C4H14F4N2O2V (space group P-1) by r²SCAN+rVV10 => mean electron effective mass 15.00 electron masses
La2(SeO3)3 (space group Pnma), La vacancy, in the growth that favours it most by r²SCAN with HSE06 band edges (remark: further charges may be stable) => formation energy with Fermi level in mid gap 1.30 eV
Pmn21 Cu2HgSiSe4(010) on C2/c MgGeO3(11-1) by r²SCAN+rVV10 with HSE06 band edges => valence offset (film less substrate) 3.17 eV, conduction offset (film less substrate) -0.37 eV
InPS4(100) [I-4] grown on SrMnO3(111) [Pm-3m] by r²SCAN+rVV10 => work of separation 1.07 J/m², shortest distance across 2.15 Å, interface dipole 2.96 eV